compound, space group, method, remark, result
GaAl₃N₄, Pm, r2SCAN meta-GGA, -, net magnetic moment 0.00 μB/formula unit
CdCo₃V₄O₁₂, Im3̄, DFT (PBEsol), another spin order may be lower, magnetic moment 8.04 μB per formula unit
La₂MgCu₂, P4/mbm, DFT (PBE), -, total spin moment per formula unit 0.00 μB
SrLa₂C₆, R3̄m, r2SCAN meta-GGA, -, net magnetic moment 0.00 μB per formula unit